ZrMn3Rh4 in Im-3m
functional: DFT (r2SCAN)
unscreened intraband plasma energy: 4.30 eV
solar absorptivity of the opaque material: 44 %
daylight transmittance of a 10 nm film: 23 %
mean imaginary dielectric constant ε₂ due to interband transitions at wavelengths of 800 to 2500 nm: 30

La$_3$Ge$_5$ in Cmcm
functional: DFT (r2SCAN)
unscreened intraband plasma energy: 2.80 eV
lowest principal unscreened plasma frequency: 2.49 eV
lowest volume plasmon energy E$_p$: 13.89 eV
solar absorptivity of the opaque material: 46 %
daylight transmittance of a 10 nm film: 23 %
width of the hyperbolic frequency range: 0.00 eV

Mo$_{14}$WNb in P4/mmm
functional: DFT (r2SCAN)
unscreened intraband plasma energy: 7.13 eV
lowest volume plasmon energy E$_p$: 11.12 eV
solar absorptivity of the opaque material: 34 %
daylight transmittance of a 10 nm film: 14 %
width of the hyperbolic frequency range: 0.00 eV
mean imaginary dielectric constant ε₂ due to interband transitions at wavelengths of 800 to 2500 nm: 24

PtPb4 in P4/nbm
functional: DFT (r2SCAN)
unscreened intraband plasma energy: 4.81 eV
lowest principal unscreened plasma frequency: 4.68 eV
localized surface plasmon resonance quality factor −ε$_1$/ε$_2$ at 633 nm: 0.78
solar absorptivity of the opaque material: 29 %
daylight transmittance of a 10 nm film: 24 %
mean imaginary dielectric constant ε₂ due to interband transitions at wavelengths of 800 to 2500 nm: 59